Calculated properties

Q: What does r2SCAN give for Sr$_3$Zn$_4$In$_2$ in C2/m?
A: The unscreened free-carrier plasma energy ħω_p is 3.59 eV, the lowest of the three principal unscreened plasma energies is 3.10 eV, the lowest plasmon frequency is 10.79 eV, the −ε$_1$/ε$_2$ at 633 nm is 0.76, the solar energy absorption of an opaque layer is 38 % and the luminous transmittance of a 10 nm thick film is 37 %.

Q: What does r2SCAN give for Sc$_3$Ir$_2$Pt in P4/mmm?
A: The unscreened free-carrier plasma energy ħω_p is 5.45 eV, the lowest of the three principal unscreened plasma energies is 4.12 eV, the lowest plasmon frequency is 12.41 eV, the −ε$_1$/ε$_2$ at 633 nm is 0.72, the solar energy absorption of an opaque layer is 37 % and the luminous transmittance of a 10 nm thick film is 43 %.

Task: estimate the r2SCAN result for La2PtSn3 in Cm.
Answer: unscreened free-carrier plasma energy ħω_p 1.75 eV, lowest of the three principal unscreened plasma energies 1.64 eV, lowest plasmon frequency 12.89 eV, solar energy absorption of an opaque layer 43 %, luminous transmittance of a 10 nm thick film 23 % and width of the energy range where the principal components of Re ε differ in sign 0.00 eV

Q: What does r2SCAN give for La$_2$PdAg in Amm2?
A: The unscreened free-carrier plasma energy ħω_p is 3.99 eV, the lowest of the three principal unscreened plasma energies is 3.71 eV, the lowest plasmon frequency is 10.85 eV, the −ε$_1$/ε$_2$ at 633 nm is 0.24, the solar energy absorption of an opaque layer is 43 % and the luminous transmittance of a 10 nm thick film is 37 %.

Task: estimate the r2SCAN result for Y$_2$TaPt$_4$Si$_3$ in P$\bar{4}$m2.
Answer: unscreened free-carrier plasma energy ħω_p 2.78 eV, lowest of the three principal unscreened plasma energies 2.03 eV, lowest plasmon frequency 17.40 eV, solar energy absorption of an opaque layer 53 %, luminous transmittance of a 10 nm thick film 33 % and width of the energy range where the principal components of Re ε differ in sign 0.00 eV

Q: What does r2SCAN give for LaPtGa$_2$ in Cmcm?
A: The unscreened free-carrier plasma energy ħω_p is 3.19 eV, the lowest of the three principal unscreened plasma energies is 2.64 eV, the lowest plasmon frequency is 13.34 eV, the −ε$_1$/ε$_2$ at 633 nm is 0.09, the solar energy absorption of an opaque layer is 43 % and the luminous transmittance of a 10 nm thick film is 33 %.

Task: estimate the r2SCAN result for NiCuP in F$\bar{4}$3m.
Answer: unscreened free-carrier plasma energy ħω_p 7.39 eV, lowest plasmon frequency 20.13 eV, −ε$_1$/ε$_2$ at 633 nm 0.76, solar energy absorption of an opaque layer 33 %, luminous transmittance of a 10 nm thick film 56 % and average interband ε₂ between 800 and 2500 nm 4.7

Task: estimate the r2SCAN+rVV10 result for CaYNi$_2$ in R3m.
Answer: unscreened free-carrier plasma energy ħω_p 3.19 eV, lowest of the three principal unscreened plasma energies 2.96 eV, lowest plasmon frequency 10.11 eV, −ε$_1$/ε$_2$ at 633 nm 0.31, solar energy absorption of an opaque layer 43 % and luminous transmittance of a 10 nm thick film 35 %

Task: estimate the r2SCAN result for La$_2$PdGa$_{12}$ in P4/nbm.
Answer: unscreened free-carrier plasma energy ħω_p 3.81 eV, lowest of the three principal unscreened plasma energies 2.22 eV, lowest plasmon frequency 13.87 eV, solar energy absorption of an opaque layer 37 %, luminous transmittance of a 10 nm thick film 16 % and width of the energy range where the principal components of Re ε differ in sign 0.00 eV

Q: What does r2SCAN give for CaCuAl$_6$ in P4/mmm?
A: The unscreened free-carrier plasma energy ħω_p is 4.48 eV, the lowest of the three principal unscreened plasma energies is 3.85 eV, the lowest plasmon frequency is 14.35 eV, the solar energy absorption of an opaque layer is 39 %, the luminous transmittance of a 10 nm thick film is 12 % and the width of the energy range where the principal components of Re ε differ in sign is 0.00 eV.

Q: What does r2SCAN give for BaAuSn in Imm2?
A: The unscreened free-carrier plasma energy ħω_p is 2.20 eV, the lowest of the three principal unscreened plasma energies is 1.83 eV, the lowest plasmon frequency is 10.55 eV, the solar energy absorption of an opaque layer is 51 %, the luminous transmittance of a 10 nm thick film is 22 % and the width of the energy range where the principal components of Re ε differ in sign is 0.00 eV.

Task: estimate the r2SCAN result for Rh5Sb in Cmmm.
Answer: unscreened free-carrier plasma energy ħω_p 4.23 eV, lowest of the three principal unscreened plasma energies 3.14 eV, lowest plasmon frequency 23.72 eV, −ε$_1$/ε$_2$ at 633 nm 0.44, solar energy absorption of an opaque layer 29 % and luminous transmittance of a 10 nm thick film 15 %

Task: estimate the r2SCAN result for W$_2$AlSi$_3$ in P4mm.
Answer: unscreened free-carrier plasma energy ħω_p 3.56 eV, lowest of the three principal unscreened plasma energies 2.31 eV, solar energy absorption of an opaque layer 57 %, luminous transmittance of a 10 nm thick film 32 % and average interband ε₂ between 800 and 2500 nm 12

Task: estimate the r2SCAN result for Sr2NiGa7 in P-4m2.
Answer: unscreened free-carrier plasma energy ħω_p 4.83 eV, lowest of the three principal unscreened plasma energies 3.30 eV, lowest plasmon frequency 13.19 eV, −ε$_1$/ε$_2$ at 633 nm 0.06, solar energy absorption of an opaque layer 40 % and luminous transmittance of a 10 nm thick film 19 %

Task: estimate the r2SCAN result for Ca$_2$Rh$_3$CuSb$_4$ in P$\bar{4}$m2.
Answer: unscreened free-carrier plasma energy ħω_p 4.49 eV, lowest of the three principal unscreened plasma energies 3.47 eV, lowest plasmon frequency 15.20 eV, −ε$_1$/ε$_2$ at 633 nm 0.51, solar energy absorption of an opaque layer 42 % and luminous transmittance of a 10 nm thick film 49 %

Task: estimate the r2SCAN result for SrLaAg$_4$ in Immm.
Answer: unscreened free-carrier plasma energy ħω_p 4.20 eV, lowest of the three principal unscreened plasma energies 3.47 eV, lowest plasmon frequency 9.23 eV, −ε$_1$/ε$_2$ at 633 nm 0.90, solar energy absorption of an opaque layer 35 % and luminous transmittance of a 10 nm thick film 43 %

Q: What does r2SCAN give for rock salt mercury selenide?
A: The unscreened free-carrier plasma energy ħω_p is 5.17 eV, the lowest plasmon frequency is 10.19 eV, the solar energy absorption of an opaque layer is 51 %, the luminous transmittance of a 10 nm thick film is 27 % and the average interband ε₂ between 800 and 2500 nm is 1.4.

Q: What does r2SCAN give for LaRh3Pt2 in P6/mmm?
A: The unscreened free-carrier plasma energy ħω_p is 4.98 eV, the lowest of the three principal unscreened plasma energies is 4.67 eV, the lowest plasmon frequency is 8.94 eV, the −ε$_1$/ε$_2$ at 633 nm is 0.55, the solar energy absorption of an opaque layer is 31 % and the luminous transmittance of a 10 nm thick film is 21 %.

Task: estimate the r2SCAN result for Ag$_5$In$_2$Ga$_2$ in C2/m.
Answer: unscreened free-carrier plasma energy ħω_p 6.59 eV, lowest of the three principal unscreened plasma energies 6.16 eV, lowest plasmon frequency 10.13 eV, −ε$_1$/ε$_2$ at 633 nm 0.73, solar energy absorption of an opaque layer 24 % and luminous transmittance of a 10 nm thick film 18 %

Task: estimate the r2SCAN result for Heusler LuPd$_2$In in Fm$\bar{3}$m.
Answer: unscreened free-carrier plasma energy ħω_p 6.31 eV, lowest plasmon frequency 12.22 eV, −ε$_1$/ε$_2$ at 633 nm 1.6, solar energy absorption of an opaque layer 32 %, luminous transmittance of a 10 nm thick film 56 % and average interband ε₂ between 800 and 2500 nm 25

Q: What does r2SCAN give for La$_2$InSi$_2$ in Pbam?
A: The unscreened free-carrier plasma energy ħω_p is 2.55 eV, the lowest of the three principal unscreened plasma energies is 1.75 eV, the lowest plasmon frequency is 13.53 eV, the solar energy absorption of an opaque layer is 44 %, the luminous transmittance of a 10 nm thick film is 21 % and the width of the energy range where the principal components of Re ε differ in sign is 0.00 eV.

Q: What does r2SCAN give for Y4NSeS2 in P2/m?
A: The unscreened free-carrier plasma energy ħω_p is 3.41 eV, the lowest of the three principal unscreened plasma energies is 2.66 eV, the lowest plasmon frequency is 2.55 eV, the optical transparency window width ΔE above the plasmon is 0.00 eV, the −ε$_1$/ε$_2$ at 633 nm is 0.47 and the solar energy absorption of an opaque layer is 49 %.

Task: estimate the r2SCAN result for Mg$_6$ZnIn$_2$ in P4$_2$/mnm.
Answer: unscreened free-carrier plasma energy ħω_p 6.71 eV, lowest plasmon frequency 11.40 eV, −ε$_1$/ε$_2$ at 633 nm 2.0, solar energy absorption of an opaque layer 14 %, luminous transmittance of a 10 nm thick film 17 % and width of the energy range where the principal components of Re ε differ in sign 0.00 eV

Q: What does r2SCAN give for ZrTa$_{14}$Nb in Cmmm?
A: The unscreened free-carrier plasma energy ħω_p is 6.72 eV, the lowest of the three principal unscreened plasma energies is 5.98 eV, the lowest plasmon frequency is 21.38 eV, the −ε$_1$/ε$_2$ at 633 nm is 0.86, the solar energy absorption of an opaque layer is 31 % and the luminous transmittance of a 10 nm thick film is 47 %.